First-principles data

crystal; space group; case; functional; result
Co6Ga2Se7S2; No. 22; -; r2SCAN meta-GGA; atomic volume 21.4 Å3/atom
RbLuF4; No. 127; -; r2SCAN meta-GGA; "mass density 4.91 g/cc; cohesive energy Ec 5.29 eV per atom"
rock-salt MgS; No. 225; at 15 GPa; DFT (PBE); CBM effective mass 0.35 m₀
Li3Al3Se4S2; No. 33; -; r²SCANh; atomic volume 22.0 Å3/atom